Computed values

At the G0W0@r2SCAN level, orthorhombic CrSbO4 (space group Cmmm, orthorhombic) (start: r²SCAN) shows a fundamental gap from single-shot GW on top of r²SCAN of 2.68 eV, a spin-conserving Eg^dir (G0W0/r²SCAN) of 2.79 eV, a CBM spin splitting (G0W0, r²SCAN starting point) of 0.00 eV and a valence band edge spin splitting (G0W0 on r2SCAN) of 0.00 eV.

According to G0W0@r2SCAN, orthorhombic K2MnFeF6 (space group Immm, orthorhombic) (start: r²SCAN) has a fundamental gap from single-shot GW on top of r²SCAN of 4.34 eV, a spin-conserving Eg^dir (G0W0/r²SCAN) of 4.37 eV, a CBM spin splitting (G0W0, r²SCAN starting point) of 0.07 eV and a valence band edge spin splitting (G0W0 on r2SCAN) of 2.29 eV.